Calculated properties

Task: estimate the r2SCAN + SOC result for YWO4Br (P-1).
Answer: valence spin splitting 0.00 meV, valence spin splitting coefficient α 0.00 eV Å, conduction spin splitting 0.00 meV and conduction spin splitting coefficient α 0.00 eV Å

Task: estimate the r2SCAN + SOC result for Sr2CeN2Cl2 (I4/mmm).
Answer: valence spin splitting 0.00 meV, valence spin splitting coefficient α 0.00 eV Å, conduction spin splitting 0.00 meV and conduction spin splitting coefficient α 0.00 eV Å

Q: What does r2SCAN + SOC give for KGa(SO4)2 (potassium gallium sulfate) (C2/m)?
A: The valence spin splitting is 0.00 meV, the valence spin splitting coefficient α is 0.00 eV Å, the conduction spin splitting is 0.00 meV and the conduction spin splitting coefficient α is 0.00 eV Å.

Q: What does r2SCAN + SOC give for foordite (tin niobate)?
A: The valence spin splitting is 0.00 meV, the valence spin splitting coefficient α is 0.00 eV Å, the conduction spin splitting is 0.00 meV and the conduction spin splitting coefficient α is 0.00 eV Å.

Task: estimate the r2SCAN + SOC result for rubidium lithium vanadium sulfide (Rb2LiVS4) (Fddd).
Answer: valence spin splitting 0.00 meV, valence spin splitting coefficient α 0.00 eV Å, conduction spin splitting 0.00 meV and conduction spin splitting coefficient α 0.00 eV Å

Task: estimate the r2SCAN + SOC result for strontium calcium palladium oxide (SrCaPdO3) (C2/m).
Answer: valence spin splitting 0.00 meV, valence spin splitting coefficient α 0.00 eV Å, conduction spin splitting 0.00 meV and conduction spin splitting coefficient α 0.00 eV Å

Task: estimate the r2SCAN + SOC result for PtSiSb (Pbca).
Answer: valence spin splitting 0.00 meV, valence spin splitting coefficient α 0.00 eV Å, conduction spin splitting 0.00 meV and conduction spin splitting coefficient α 0.00 eV Å

Task: estimate the r2SCAN + SOC result for rubidium silver strontium chloride (RbAgSrCl4) (P21/m).
Answer: valence spin splitting 0.00 meV, valence spin splitting coefficient α 0.00 eV Å, conduction spin splitting 0.00 meV and conduction spin splitting coefficient α 0.00 eV Å

Task: estimate the r2SCAN + SOC result for ZnBeSi2N4 (I-4).
Answer: valence spin splitting 1 meV and conduction spin splitting 0.00 meV

Task: estimate the r2SCAN + SOC result for ScTaO4 (C2/c).
Answer: valence spin splitting 0.00 meV, valence spin splitting coefficient α 0.00 eV Å, conduction spin splitting 0.00 meV and conduction spin splitting coefficient α 0.00 eV Å

Task: estimate the r2SCAN + SOC result for Rb3TlBr4 (I4/mmm).
Answer: valence spin splitting 0.00 meV, valence spin splitting coefficient α 0.00 eV Å, conduction spin splitting 0.00 meV and conduction spin splitting coefficient α 0.00 eV Å

Q: What does r2SCAN + SOC give for K3Hg2SbO6 (C2/m)?
A: The valence spin splitting is 0.00 meV, the valence spin splitting coefficient α is 0.00 eV Å, the conduction spin splitting is 0.00 meV and the conduction spin splitting coefficient α is 0.00 eV Å.

Q: What does r2SCAN + SOC give for C30H34N8O8 (P-1)?
A: The valence spin splitting is 0.00 meV, the valence spin splitting coefficient α is 0.00 eV Å, the conduction spin splitting is 0.00 meV and the conduction spin splitting coefficient α is 0.00 eV Å.

Task: estimate the r2SCAN + SOC result for C18H19BrO2 (P21).
Answer: valence spin splitting 0.00 meV and conduction spin splitting 0.00 meV

Task: estimate the r2SCAN + SOC result for Hg(HF)2(AsF6)2 (P-1).
Answer: valence spin splitting 0.00 meV, valence spin splitting coefficient α 0.00 eV Å, conduction spin splitting 0.00 meV and conduction spin splitting coefficient α 0.00 eV Å

Task: estimate the r2SCAN + SOC result for CoTeBr (R3m).
Answer: valence spin splitting 140 meV and conduction spin splitting 28 meV

Task: estimate the r2SCAN + SOC result for calcium tin nitride (Ca7SnN6) (Ibam).
Answer: valence spin splitting 0.00 meV, valence spin splitting coefficient α 0.00 eV Å, conduction spin splitting 0.00 meV and conduction spin splitting coefficient α 0.00 eV Å

Task: estimate the r2SCAN + SOC result for KGa(SeO4)2 (C2/m).
Answer: valence spin splitting 0.00 meV, valence spin splitting coefficient α 0.00 eV Å, conduction spin splitting 0.00 meV and conduction spin splitting coefficient α 0.00 eV Å

Task: estimate the r2SCAN + SOC result for rhombohedral gallium trifluoride.
Answer: valence spin splitting 0.00 meV, valence spin splitting coefficient α 0.00 eV Å, conduction spin splitting 0.00 meV and conduction spin splitting coefficient α 0.00 eV Å

Q: What does r2SCAN + SOC give for In2O(AsO4) (P-1)?
A: The valence spin splitting is 0.00 meV, the valence spin splitting coefficient α is 0.00 eV Å, the conduction spin splitting is 0.00 meV and the conduction spin splitting coefficient α is 0.00 eV Å.

Q: What does r2SCAN + SOC give for H2SeBr6 (C2/c)?
A: The valence spin splitting is 0.00 meV, the valence spin splitting coefficient α is 0.00 eV Å, the conduction spin splitting is 0.00 meV and the conduction spin splitting coefficient α is 0.00 eV Å.

Task: estimate the r2SCAN + SOC result for strontium calcium zinc phosphide (SrCaZnP2) (Cmc21).
Answer: valence spin splitting 0.00 meV and conduction spin splitting 5 meV

Q: What does r2SCAN + SOC give for C14H13BrO4 (P-1)?
A: The valence spin splitting is 0.00 meV, the valence spin splitting coefficient α is 0.00 eV Å, the conduction spin splitting is 0.00 meV and the conduction spin splitting coefficient α is 0.00 eV Å.

Q: What does r2SCAN + SOC give for rhombohedral pyrochlore La3Zn2Sb3O14?
A: The valence spin splitting is 0.00 meV, the valence spin splitting coefficient α is 0.00 eV Å, the conduction spin splitting is 0.00 meV and the conduction spin splitting coefficient α is 0.00 eV Å.

Task: estimate the r2SCAN + SOC result for Tl2ZnBr4 (P21/m).
Answer: valence spin splitting 0.00 meV, valence spin splitting coefficient α 0.00 eV Å, conduction spin splitting 0.00 meV and conduction spin splitting coefficient α 0.00 eV Å

Q: What does r2SCAN + SOC give for C15H19ClO3 (P-1)?
A: The valence spin splitting is 0.00 meV, the valence spin splitting coefficient α is 0.00 eV Å, the conduction spin splitting is 0.00 meV and the conduction spin splitting coefficient α is 0.00 eV Å.

Q: What does r2SCAN + SOC give for potassium yttrium chloride (KYCl4) (P2/c)?
A: The valence spin splitting is 0.00 meV, the valence spin splitting coefficient α is 0.00 eV Å, the conduction spin splitting is 0.00 meV and the conduction spin splitting coefficient α is 0.00 eV Å.

Q: What does r2SCAN + SOC give for SrSO4 (strontium sulfate) (P21/c)?
A: The valence spin splitting is 0.00 meV, the valence spin splitting coefficient α is 0.00 eV Å, the conduction spin splitting is 0.00 meV and the conduction spin splitting coefficient α is 0.00 eV Å.

Q: What does r2SCAN + SOC give for lithium lead tin chloride (Li2PbSnCl8) (P-1)?
A: The valence spin splitting is 0.00 meV, the valence spin splitting coefficient α is 0.00 eV Å, the conduction spin splitting is 0.00 meV and the conduction spin splitting coefficient α is 0.00 eV Å.

Task: estimate the r2SCAN + SOC result for BaHfS3 (barium hafnium sulfide) (P4/mbm).
Answer: valence spin splitting 0.00 meV, valence spin splitting coefficient α 0.00 eV Å, conduction spin splitting 0.00 meV and conduction spin splitting coefficient α 0.00 eV Å

Q: What does r2SCAN + SOC give for rubidium cerium copper selenide (RbCeCuSe3) (Cmcm)?
A: The valence spin splitting is 0.00 meV, the valence spin splitting coefficient α is 0.00 eV Å, the conduction spin splitting is 0.00 meV and the conduction spin splitting coefficient α is 0.00 eV Å.

Q: What does r2SCAN + SOC give for Tl2Pb(TeO3)2 (R-3m)?
A: The valence spin splitting is 0.00 meV, the valence spin splitting coefficient α is 0.00 eV Å, the conduction spin splitting is 0.00 meV and the conduction spin splitting coefficient α is 0.00 eV Å.